First-principles data

Compound & Symmetry & Method & Result \\
\hline
Cu5Ca & P6/mmm & PET-OMat-S (machine-learned potential) & volume of the conventional unit cell 90.80 Å³; number of atoms in the cell 6 \\
AlIrBa2 & R3m & PET-OMAD-S (machine-learned potential) & volume of the conventional unit cell (hexagonal axes) 440.0 Å³; number of atoms in the cell 12 \\
calcium monotelluride & P63/mmc & r2SCAN meta-GGA & volume of the conventional unit cell 131.2 Å³; number of formula units Z 2; volume per atom 32.81 Å³ \\
barium bismuth oxide & Pm-3m & r2SCAN meta-GGA & volume of the conventional unit cell 83.45 Å³; number of formula units Z 1; volume per atom 16.69 Å³ \\
Hf2CeO6 & Pbcn & PBE0 & volume of the conventional unit cell 457.9 Å³; number of formula units Z 4 \\
Bi2PbSe4 & R-3m & HSE06+D3 & volume of the conventional unit cell (hexagonal axes, Z = 3) 577.1 Å³ \\
TaCuGe & I4/mmm & r2SCAN meta-GGA & volume of the conventional unit cell (Z = 4) 175.1 Å³ \\
potassium calcium bromide & Pnma & r2SCAN+rVV10 & volume of the conventional unit cell (20 atoms) 648.0 Å³ \\
Al2AsSb & R3m & PET-OMat-S (machine-learned potential) & volume of the conventional unit cell (hexagonal axes) 321.7 Å³; number of formula units Z 3; volume per atom 26.80 Å³ \\
CdMgBaPAs & Cmc21 & DFT (PBEsol) & volume of the conventional unit cell (20 atoms) 490.4 Å³; volume per atom 24.52 Å³ \\
Hg4Zn2S3Te3 & P3m1 & PET-OMat-S+D3(BJ) (machine-learned potential) & volume of the conventional unit cell (12 atoms) 336.9 Å³; volume per atom 28.08 Å³ \\
BaTl2Se & P4/mmm & r2SCAN+rVV10 & volume of the conventional unit cell (12 atoms) 400.2 Å³ \\